Compound	Symmetry	Method	Cell volume V [Å³]	Number of atoms in the cell
Rb₂NpBr₄Cl₂	No. 12	r²SCAN+U	628.0	18